Computed values

AlGaP2 in P-4m2 was studied in PET-OMAD-S (machine-learned potential), where its volume of the conventional unit cell equals 81.17 Å³ and its number of formula units Z equals 1.
Within TPSS, barium carbide (BaC2) in P6/mmm is found to have a volume of the conventional unit cell of 37.26 Å³ and a number of formula units Z of 1.
Within DFT (PBEsol), Magnéli phase V5O9 in P-1 is found to have a volume of the conventional unit cell of 274.4 Å³ and a number of formula units Z of 2.
Within DFT (r2SCAN), TiGeO4 in I41md is found to have a volume of the conventional unit cell of 237.1 Å³ and a number of formula units Z of 4.
Within DFT (PBEsol), AlRuCo in F-43m is found to have a volume of the conventional unit cell of 180.6 Å³, a number of atoms in the cell of 12 and a volume per atom of 15.05 Å³.
GaCu2Ni3 in Cmmm was studied in MACE-MPA-0 (machine-learned potential), where its volume of the conventional unit cell equals 140.0 Å³, its number of formula units Z equals 2 and its volume per atom equals 11.67 Å³.
Al4BAs3Sb2 in Cm was studied in DFT (r2SCAN), where its volume of the conventional unit cell equals 463.7 Å³ and its number of atoms in the cell equals 20.
Within r2SCAN+U, CeAsO3 in P21/m is found to have a volume of the conventional unit cell (Z = 2) of 138.6 Å³.